r²SCAN predicts that Ca5P8 in #12 has a cell volume V (Z = 2) of 585.0 Å³ and a volume per atom of 22.50 Å³.
r2SCAN+rVV10 predicts that HfZr2N3 in #164 has a conventional cell volume of 70.98 Å³ and a number of formula units Z of 1.
SevenNet-l3i5 (machine-learned potential) predicts that PbSnSeS in Pmm2 has a volume of the unit cell (8 atoms) of 222.9 Å³.
MACE-MPA-0 (machine-learned potential) gives Ce2HfN2S2 in #139 a unit-cell volume of 252.2 Å³ and a number of formula units Z of 2.